{"formula": "tetragonal OsTiScO6", "sg": "P4_2nm, #102", "xc": "r²SCAN+U", "net magnetic moment [μB/formula unit]": 0.00}
{"formula": "cubic VAg3Te4", "sg": "P-43m, #215", "xc": "r²SCAN+rVV10", "total magnetic moment per formula unit [μB]": 0.00}
{"formula": "CoPtNi2", "sg": "Cmmm", "xc": "PBEsol", "remark": "another spin order may be lower", "net moment [μB/formula unit]": 3.34}
{"formula": "monoclinic Ta3Hf2Cr3C8", "sg": "P2/m, #10", "xc": "PBEsol", "remark": "another spin order may be lower", "total magnetic moment [μB per formula unit]": 4.58}
{"formula": "rock-salt SrS", "sg": "Fm-3m, #225", "xc": "HSE06", "magnetic moment per formula unit [μB]": 0.00}
{"formula": "tetragonal ZnPd5As", "sg": "P4/mmm, #123", "xc": "r2SCAN", "magnetic moment per formula unit [μB]": 0.00}
{"formula": "A15 Nb3Si", "xc": "r2SCAN", "total spin moment [μB per formula unit]": 0.00}
{"formula": "orthorhombic AlNiIrMn", "sg": "Pmmm, #47", "xc": "LDA", "remark": "another spin order may be lower", "magnetic moment [μB per formula unit]": 4.14}
{"formula": "cubic Co4Cu3BiO12", "sg": "Im-3, #204", "xc": "r2SCAN", "net magnetic moment [μB/formula unit]": 0.00}
{"formula": "orthorhombic Fe2HoSiC", "sg": "Cmcm, #63", "xc": "r2SCAN", "remark": "4f moments left out", "net magnetic moment per f.u. [μ_B]": 0.00}
{"formula": "MnIrCu2", "sg": "I4/mmm", "xc": "LDA", "remark": "another spin order may be lower", "magnetic moment per formula unit [μB]": 3.70}
{"formula": "hexagonal AlLuCO", "sg": "P6_3mc, #186", "xc": "r2SCAN", "magnetic moment [μB/formula unit]": 0.00}
{"formula": "FeCo4", "sg": "I4/mmm", "xc": "revPBE", "total spin moment [μB/formula unit]": 9.01}
{"formula": "rhombohedral AlLi4O2", "sg": "R-3m, #166", "xc": "r2SCAN", "total spin moment [μB/formula unit]": 0.00}
{"formula": "tetragonal Be2Ni4Si", "sg": "I4/mmm, #139", "xc": "r2SCAN", "magnetic moment per formula unit [μB]": 0.00}
{"formula": "monoclinic FeCaOTe", "sg": "P2_1/m, #11", "xc": "PBEsol+SOC", "net magnetic moment per f.u. [μ_B]": 0.00}
{"formula": "monoclinic CoFCl", "sg": "P2_1/m, #11", "xc": "BEEF-vdW", "remark": "another spin order may be lower", "net magnetic moment [μB/formula unit]": 3.0}
{"formula": "triclinic VKBr4", "sg": "P-1, #2", "xc": "r²SCAN+U+rVV10", "net magnetic moment [μB per formula unit]": 2.00}
{"formula": "rhombohedral Co3Fe5", "sg": "R-3m, #166", "xc": "r2SCAN", "total magnetic moment per formula unit [μB]": 19.09}
{"formula": "NaMgAl2SbTe3", "sg": "Cm", "xc": "r²SCAN+rVV10", "magnetic moment [μB/formula unit]": 0.00}
{"formula": "hexagonal TaPaSrO6", "sg": "P-6c2, #188", "xc": "r2SCAN", "net moment [μB/formula unit]": 0.00}
{"formula": "Y2Rh", "sg": "I4/mcm", "xc": "r2SCAN", "magnetic moment per formula unit [μB]": 0.41}
{"formula": "BaAg2GeS4", "sg": "I-42m", "xc": "HSE06+D3", "total magnetic moment per formula unit [μB]": 0.00}
{"formula": "orthorhombic In6Cu6Ca", "sg": "Immm, #71", "xc": "r2SCAN", "total magnetic moment [μB/formula unit]": 0.00}